Crystal	Space group	Method	Result
alpha-Pt$_2$Si	-	r²SCAN	unit-cell volume 92.84 Å³; number of formula units Z 2
SnGeSi$_6$	P-42m	PET-OMAD-S (machine-learned potential)	volume of the unit cell 175.0 Å³; number of formula units Z 1
NaAlGeO4	Pmc21	r²SCAN	conventional cell volume (Z = 4) 259.0 Å³; volume per atom 9.250 Å³
K$_3$AmF$_7$	Cm	r²SCAN	volume of the conventional unit cell 414.9 Å³; number of atoms in the cell 22; volume per atom 18.86 Å³
La$_6$Si$_2$Te$_3$S	C2/m	r2SCAN+rVV10	unit-cell volume 751.4 Å³; number of formula units Z 2
LiTl$_3$Br$_6$	Fm-3m	r2SCAN+rVV10	volume of the unit cell (Z = 4) 1216 Å³
GaAlN2	R3m	optB88-vdW	unit cell volume (hexagonal axes, 24 atoms) 267.4 Å³; volume per atom 11.14 Å³
YScGa$_2$N$_4$	P4/mmm	vdW-DF3-opt1	unit cell volume (Z = 1) 92.68 Å³